DFT results

compound  space group  theory  remark  result
InBAlAs3  Imm2  PBEsol  -  unit cell volume (Z = 2) 253.2 Å³
AgCu2InF8  I-4  r2SCAN  -  unit cell volume (24 atoms) 300.2 Å³
zinc blende boron monophosphide  F-43m  PBE  -  unit cell volume 93.96 Å³; number of atoms in the cell 8
Zn2Cd6S7Se  P3m1  SevenNet-0 (machine-learned potential)  -  unit cell volume 401.7 Å³; number of formula units Z 1
RuIrSe4  Pnma  r²SCAN+rVV10  -  unit cell volume (48 atoms) 907.2 Å³; volume per atom 18.90 Å³
cesium tetraperoxotantalate(V)  I-42m  r2SCAN  -  unit cell volume (Z = 2) 458.4 Å³
half-Heusler ScNiSb  -  r2SCAN  -  unit cell volume (12 atoms) 225.2 Å³; volume per atom 18.76 Å³
Co5Mo3  P4/mmm  PBEsol  doubtful: it relaxed to a cell whose proportions differ from the given one's by over 8%  unit cell volume (Z = 1) 97.10 Å³
NaLiZnPbSe4  Pc  PBEsol  -  unit cell volume 437.7 Å³; number of atoms in the cell 16
Sc2Mg5Zr  Amm2  r2SCAN  -  unit cell volume 361.6 Å³; number of atoms in the cell 16
ordered Zn0.2Cd0.8S0.8Se0.2  P1  Stillinger-Weber (force field)  -  unit cell volume (10 atoms) 243.6 Å³
LiInO2  R-3m  PBEsol  -  unit cell volume (hexagonal axes) 130.6 Å³; number of atoms in the cell 12; volume per atom 10.88 Å³